Simulation summary

Task: estimate the r2SCAN result for Mg6V4O13(AsO4)2 (C2/m).
Answer: high-frequency relative permittivity 3.62, wavenumber of the softest optical phonon 70 cm-1, highest zone-centre phonon wavenumber with the longitudinal-optical (LO) correction 1055 cm-1 and 1/ε_∞ − 1/ε_0 0.225

Q: What does RPBE give for orthorhombic NpGeS(001) surface (Pmmn) (remark: relaxed again into space group P4/nmm)?
A: The E_ads(H) from RPBE is 1.23 eV, the DFT-RPBE CO adsorption energy is -0.22 eV and the difference in adsorption energy (H minus CO) calculated with the RPBE functional is 1.46 eV.

Q: What does r²SCAN give for a crystal of CuScO2 with magnesium doping of 10^20.2 per cm³, thermally annealed at 775 °C following 1100 °C growth at anion share 0.53 and copper share 1 under hydrogen at 10^−2 bar (remark: hydrogen from H2 or its compound with the anion, whichever gives it the lower chemical potential)?
A: The acceptor ionization energy is 0.256 eV.

Task: estimate the time-dependent LDA result for HfNb4C3N2 (R-3m).
Answer: energy loss at the strongest EEL peak by time-dependent density functional theory 24.2 eV

Q: What does HSE06 give for rhombohedral Sr2PBr (R-3m)?
A: The calculated E_g^dir is 2.36 eV.

Task: estimate the PBE result for CaAl2Si2-type BaCd2As2.
Answer: average volume per atom 28.4 Å³ per atom

Task: estimate the r2SCAN result for trigonal Ni3Bi5S2 (P-3m1).
Answer: RMS Fermi velocity v_F,rms 5.07 10⁵ m/s and plasma frequency anisotropy ω_p,mid/ω_p,min 2.0

Task: estimate the r²SCAN, of the electrons alone, at long wavelengths result for cubic RbCdF3 (Pm-3m).
Answer: optical birefringence 0.000 and RI 1.520